Calculated properties

With r2SCAN+rVV10 with HSE06 band edges, we obtain for a P dopant on a S site (P_S) in 2H-tin disulfide (under the most favorable growth conditions for the defect) (remark: further charges may be stable) a formation energy with Fermi level at valence band top (charge +3) of -1.24 eV, a formation energy with Fermi level at valence band top (charge +2) of 0.00 eV, a formation energy with Fermi level at valence band top (charge +1) of 0.77 eV, a formation energy with Fermi level at valence band top (charge 0) of 1.81 eV and a formation energy with Fermi level at valence band top (charge -1) of 2.95 eV.
Calculations on a Nb dopant on a Th site (Nb_Th) in monoclinic K2ThSeS2 in C2/m, No. 12 with r2SCAN+rVV10 with HSE06 band edges yield a transition level above valence band (-1/-2) of 3.29 eV and a transition level below conduction band (-1/-2) of 0.38 eV.
With DFT-r2SCAN, we obtain for rhombohedral Mg2Rh3P in R-3m, No. 166 a colour CIELAB (L*) of 83, a colour CIELAB (a*) of -4, a colour CIELAB (b*) of 3 and a colour CIELAB (C*) of 5.
With DFT-r2SCAN, we obtain for MgCr2Ir3 in P4/mmm an interband ε2 (0.5 eV) of 95, an interband ε2 (0.75 eV) of 66, an interband ε2 (1 eV) of 62, an interband ε2 (1.25 eV) of 55, an interband ε2 (1.5 eV) of 43 and an interband ε2 (2 eV) of 25.
Calculations on monoclinic MnHfO4 in P2/c, No. 13 (T/K = 300) with r2SCAN+U yield a median free path (heat carriers) of 5.9 nm, a median speed (heat carriers) of 2.6 km/s and a median lifetime (heat carriers) of 2.7 ps.
Calculations on trigonal SnBi4S7 in P-3m1, No. 164 with vdW-DF-cx yield a theoretical band gap of 0.38 eV.
With DFT-HSE06, we obtain for tetragonal In2AsN in P4/mmm, No. 123 (2 GPa) a lowest optical phonon at the zone centre (negative if imaginary) of -194.6 cm⁻¹.
Calculations on trigonal BaRuTeO6 in P312, No. 149 with r2SCAN shifted to the HSE06 gap yield a theoretical onset above band gap of 0.03 eV, an onset of direct absorption at 10 per μm of 2.19 eV, a direct absorption at 589 nm of 0.00 per μm and an efficiency of an ideal solar cell 0.5 μm thick by direct absorption of 17.7 %.